Computed values

- BaLa2SnO6 [R3, No. 146]: r2SCAN mass per unit volume 6.188 g/cm3, ⟨dNN⟩ 2.205 Å, length of lattice vector a 6.102 Å, c-axis length 15.73 Å, average Ba-site bond length (6 nearest neighbors) 2.708 Å
- NaHg2GaPo4 [I-42m, No. 121]: r²SCAN+rVV10 mass per unit volume 7.39 g/cm3, energy relative to competing phases 59 meV per atom, atomization energy per atom 2.15 eV atom⁻¹, N(EF) 0.01 per eV per atom
- ScTiO [P-3m1]: r2SCAN mass per unit volume 4.42 g/cm3, energy relative to competing phases 132 meV per atom, atomization energy per atom 5.86 eV atom⁻¹, N(EF) 0.28 per eV per atom
- Cu10Al11SiO23F [Pm, No. 6]: r²SCAN+U+rVV10 mass per unit volume 4.95 g/cm3, energy relative to competing phases 55 meV per atom
- ZnAl2GeSb4 [P-42m]: r²SCAN+rVV10 mass per unit volume 4.92 g/cm3, energy relative to competing phases 29 meV per atom, atomization energy per atom 3.16 eV atom⁻¹, N(EF) 0.04 per eV per atom
- Li2CaSiO4 [I-42m]: r²SCAN+rVV10 mass per unit volume 3.00 g/cm3, energy relative to competing phases -26 meV per atom, atomization energy per atom 5.65 eV atom⁻¹
- ordered Al0.5Ga0.5B2 [Immm, No. 71]: r2SCAN mass per unit volume 4.353 g/cm3, ⟨dNN⟩ 1.969 Å, mean separation ⟨d⟩ between aluminum and its 12 closest neighbors 2.419 Å, mean separation ⟨d⟩ between gallium and its 12 closest neighbors 2.430 Å
- amorphous Mo46B34Al20: r2SCAN (remark: a learned potential made the glass) dens. 7.13 g/cm3
- PdPtSe2 [P4_2/m, No. 84]: r2SCAN mass per unit volume 9.52 g/cm3, energy relative to competing phases 5 meV per atom, atomization energy per atom 4.10 eV atom⁻¹
- amorphous Ni55Ta20Si15Al10: r2SCAN (remark: a learned potential made the glass) dens. 9.95 g/cm3
- amorphous In2O3-ZnO-Al2O3 (molar ratio 27.5:55.1:17.4): r²SCAN+rVV10 (remark: a learned potential made the glass) mass density ρm 5.579 g/cm3, elastic modulus 108.937 GPa, mean cation coordination number 4.786, bond length (mean) 2.021 Å, ΔE_form -2.066 eV atom⁻¹
- Mg4Rh2AgAu [R-3m]: r2SCAN (remark: elastically unstable) mass per unit volume 7.92 g/cm3
- Ce2MgZr5N10 [Cm, No. 8]: r2SCAN mass per unit volume 6.47 g/cm3, energy relative to competing phases 10 meV per atom, atomization energy per atom 6.49 eV atom⁻¹
- amorphous Si59P21Al20 oxide: r²SCAN+rVV10 (remark: a learned potential made the glass) mass density ρm 2.338 g/cm3, elastic modulus 68.346 GPa, mean cation coordination number 4.044, bond length (mean) 1.628 Å, ΔE_form -2.860 eV atom⁻¹
- amorphous Co75Si15B10: r2SCAN (remark: a learned potential made the glass; some cells are partly ordered) dens. 7.92 g/cm3
- Si4O5(BO3)2 [P1, No. 1]: r²SCAN+rVV10 mass per unit volume 2.42 g/cm3, energy relative to competing phases 43 meV per atom, atomization energy per atom 6.59 eV atom⁻¹